Ta3Hf2W3 (Immm) was studied in DFT-PBEsol, where its volume of the unit cell equals 280.4 Å³ and its number of atoms in the cell equals 16. Within GFN1-xTB (tight binding), Ga2Al2NP3 (P3m1) is found to have a volume of the unit cell (8 atoms) of 157.9 Å³. Within DFT-PBEsol, the Mn-Fe-Pt-Pd compound MnFe2PtPd2 (P-1) is found to have a volume of the unit cell of 81.53 Å³ and a number of formula units Z of 1. Within DFT-r2SCAN, YMn2BC (Cm) is found to have a volume of the unit cell of 245.6 Å³ and a number of atoms in the cell of 20. the Ce-Ni-Zn compound CeNi2Zn3 (P6/mmm) was studied in DFT-r2SCAN, where its volume of the unit cell equals 280.8 Å³ and its number of atoms in the cell equals 18. Within DFT-r2SCAN, the Fe-Co compound FeCo5 (Cmmm) is found to have a volume of the unit cell of 133.3 Å³, a number of atoms in the cell of 12 and a volume per atom of 11.11 Å³. titanium silicide (Ti3Si) (Cmcm) was studied in DFT-r2SCAN, where its volume of the unit cell equals 259.2 Å³ and its number of formula units Z equals 4. Within r²SCANh, BiTh2ON (P3m1) is found to have a volume of the unit cell of 110.2 Å³ and a number of formula units Z of 1. Within LAK, lead (Fm-3m) is found to have a volume of the unit cell of 140.0 Å³ and a number of atoms in the cell of 4. Within PBE+D3(BJ), LuAP (R3c) is found to have a volume of the unit cell (hexagonal axes) of 305.1 Å³, a number of formula units Z of 6 and a volume per atom of 10.17 Å³. the Li-Cd-Pd compound Li2CdPd (Fm-3m) was studied in DFT-PBE, where its volume of the unit cell (Z = 4) equals 246.5 Å³ and its volume per atom equals 15.41 Å³. Within PET-OMat-S (machine-learned potential), iron antimonate (C2) is found to have a volume of the unit cell of 261.6 Å³, a number of formula units Z of 2 and a volume per atom of 21.80 Å³. Within r²SCAN+U, MgNiFeRuO6 (R3) is found to have a volume of the unit cell (hexagonal axes) of 308.4 Å³ and a number of atoms in the cell of 30. Within DFT-r2SCAN, the Ti-V-Cu compound TiVCu2 (P4/nmm) is found to have a volume of the unit cell (8 atoms) of 106.0 Å³ and a volume per atom of 13.25 Å³. sodium tantalum niobium oxide (Na3Ta2NbO9) (P-3m1) was studied in SevenNet-l3i5 (machine-learned potential), where its volume of the unit cell (Z = 1) equals 190.8 Å³ and its volume per atom equals 12.72 Å³. barium zirconium hafnium oxide (Ba3ZrHf2O9) (P4/mmm) was studied in MACE-MPA-0 (machine-learned potential), where its volume of the unit cell equals 225.8 Å³, its number of formula units Z equals 1 and its volume per atom equals 15.06 Å³. the Sc-Mg compound ScMg4 (R-3m) was studied in DFT-r2SCAN, where its volume of the unit cell (hexagonal axes, Z = 3) equals 341.6 Å³ and its volume per atom equals 22.77 Å³. AcPoCl (Pnma) was studied in r²SCAN+rVV10, where its volume of the unit cell (12 atoms) equals 384.4 Å³. Within DFT-r2SCAN, Y2Ga4ScAlN8 (Amm2) is found to have a volume of the unit cell of 420.6 Å³ and a number of formula units Z of 2. Within r²SCAN+D4, gold thallium selenide (AuTlSe2) (I-4m2) is found to have a volume of the unit cell (8 atoms) of 202.9 Å³ and a volume per atom of 25.36 Å³. Within DFT-r2SCAN, MgHf(BO3)2 (R-3) is found to have a volume of the unit cell (hexagonal axes) of 294.0 Å³ and a number of atoms in the cell of 30. the Ba-Ca-Sn compound BaCaSn (P-1) was studied in DFT-PBEsol, where its volume of the unit cell (6 atoms) equals 223.4 Å³. AgCu2BiSe4 (Fmm2) was studied in r²SCAN+D3(BJ)-ATM, where its volume of the unit cell (Z = 4) equals 787.6 Å³. NiCuIn (P3m1) was studied in revPBE, where its volume of the unit cell (Z = 4) equals 182.5 Å³ and its volume per atom equals 15.21 Å³.